Simulation summary

Ag4 As1 S8 Y3 [No. 166] by r²SCAN => E above hull 72 meV per atom, energy of cohesion 4.29 eV atom⁻¹, mass density 5.12 g/cm³
As2P [P1] by r²SCAN => energy of cohesion 2.98 eV atom⁻¹, mass density 4.31 g/cm³
Rb2Se (110) grown on Ag2O3 (110) by r2SCAN+rVV10 => work of separation 1.45 J m⁻², minimum distance across the interface d_min 1.80 angstrom, interfacial dipole -3.73 eV
α-WO3 [No. 130], +1.5% uniaxial strain along [001], other dimensions held by r²SCAN => calculated Eg^dir 1.477 eV; vs expt.: unstrained WO3 (P21/c): smallest direct gap 3.5 eV (direct optical gap, photoelectrochemical)
Ca1 O6 Pb2 Pt1 [No. 65], +3% uniaxial strain along [100] by LDA => average volume per atom 14.2 Å³ per atom
Al2 Ba1 Si2 [No. 139] by r²SCAN => DOS at EF 0.19 per eV per atom
B1 Ni1 O5 Rh1 [No. 2] by r2SCAN+U => modulus of rigidity 93.4 GPa, tensile modulus 237 GPa, Poisson's ratio ν 0.27, mass density 5.56 g/cm³, B 165 GPa, universal elastic anisotropy index 0.55
Au1 Ca1 Sb1 Sr1 [No. 216] by r²SCAN => Kurtz–Perry effective second-harmonic generation coefficient dKP 85.5 pm/V, largest second-harmonic generation d coefficient for all-parallel polarisations 117 pm/V, refraction index 4.818, Miller's delta 0.008 pm/V
skippenite (Bi2Se2Te), at 6 GPa by r2SCAN+D3(BJ) => lowest ω_opt(Γ) (< 0 if imaginary) 52.45 cm⁻¹, average κL at 300 K 3.936 W m-1 K-1, in-plane (⊥ c) lattice thermal conductivity at 300 K 4.005 W m-1 K-1, lattice thermal conductivity parallel to c (300 K) 3.797 W m-1 K-1, Tr(κL)/3 at 300 K with zero isotopic mass variance 3.972 W m-1 K-1; vs expt.: Bi2Se2Te (R-3m): thermal conductivity 1.45 W/(m K) (n-type, conductivity 8.3e4 S/m), thermal conductivity 1.45 W/(m K) (total, n-type)
Sc [P63/mmc] by r²SCAN => real part of the dielectric function at 633 nm -2.2, Im(ε) at 633 nm 15
Br6 K2 Pb1 [No. 87] by PET-OMat-S+D3(BJ) (machine-learned potential) => bulk modulus B0 15 GPa
corundum (Al2O3), defect pair of a carbon substitutional on aluminum and the oxygen self-interstitial (C(Al)–O(i)) by HSE06 (remark: the host may rearrange around C_Al–O_i(+3); shallow levels aren't counted) => most positive stable net charge 3 e
Bi1 La2 Pt4 Sn3 [No. 115] by r²SCAN => free-carrier plasma energy without interband screening 4.26 eV, unscreened plasma energy (minimum over polarisation directions) 3.23 eV, lowest plasmon frequency 11.98 eV, quasi-static Q_LSPR (−ε1/ε2) at 633 nm 0.27, solar energy absorption of an opaque layer 42 %, visible light transmittance of a 10 nm film 35 %
m-HfO2, defect pair of a calcium substitutional on hafnium and a lutetium substitutional on hafnium (Ca(Hf)–Lu(Hf)) by HSE06 => binding energy of the complex (EF = Ev + Eg/2, positive means attraction) -0.38 eV, binding energy of the complex (n-type limit, EF = Ec, positive means attraction) -0.38 eV
ordered In0.25Al0.75As0.75Sb0.25 [No. 160], neutral arsenic on the antimony site (As(Sb)), 32-atom cell, from the pure elements by optB88-vdW (remark: doubtful: it includes the strain energy of another functional's geometry) => formation energy E_f -0.95 eV
Ca2ScO3Cl [P4/nmm] by r2SCAN+D3(BJ)-ATM => heat of formation -3.33 eV atom⁻¹
Ca2 Pb1 Sr1 Te4 [No. 10] by r2SCAN-L => calculated energy band gap 2.37 eV
Ag1 Cu2 F8 [No. 14] by r²SCAN => B/G ratio 2.37, longitudinal sound velocity 3.25 km/s, shear wave velocity 1.69 km/s, mean sound velocity vm 1.89 km/s, θ_Debye 243 K, lower limit of lattice thermal conductivity 0.69 W m-1 K-1
P2 Sc1 Zr1 [No. 141] by MVS => D(E) averaged from about 0.2 eV below to about 0.2 eV above EF 0.327 states/eV per atom
rutile SnO2, tin vacancy defect (Vac(Sn)), in the growth that favours it most by r2SCAN with HSE06 band edges => formation energy at the VBM for charge state +4 6.21 eV, formation energy at the VBM for charge state +3 6.85 eV, formation energy at the VBM for charge state +1 7.66 eV, formation energy at the VBM for charge state 0 9.00 eV, formation energy at the VBM for charge state -1 11.36 eV, formation energy at the VBM for charge state -2 13.22 eV
Ba5 Mn4 Nd8 O21 [No. 87] by r2SCAN+U shifted to the HSE06 gap (remark: 4f levels left out) => direct optical absorption onset E_onset at 1 μm⁻¹ 3.91 eV, calculated excess of the optical onset over the energy gap 0.83 eV, direct optical absorption onset E_onset at 10 μm⁻¹ 5.25 eV, coefficient of direct absorption for 589 nm light 0.00 per μm, ideal solar cell efficiency η (thickness L = 0.5 μm, direct absorption) 0.7 %
Li2PbSiSeS3 [Cm] by r²SCAN => S 3p electron count per atom (filled states) 4.9, centroid of the occupied S 3p PDOS (E_VBM = 0) -2.25 eV
SrCoPdAl5 [Imm2] by r²SCAN => real part of the dielectric function at 633 nm 0.03, Im(ε) at 633 nm 16
Ca2 Cr1 Nb1 O6 [No. 14] by r2SCAN with spin–orbit coupling => Cr orbital moment for magnetization along the b axis -0.027 μB